Crystal & Symmetry & Functional & Electronic heat capacity coefficient γ [mJ/(mol K²)] \\
\hline
Ta$_4$MoIr$_3$ intermetallic & I4/mmm & PBEsol+DMFT & 16.080 \\